Computed values

Mg<sub>2</sub>VO<sub>3</sub> (P-3m1) by r²SCAN+U, by a search for non-collinear orders -> M<sub>tot</sub> (noncollinear) 0.00 μB per formula unit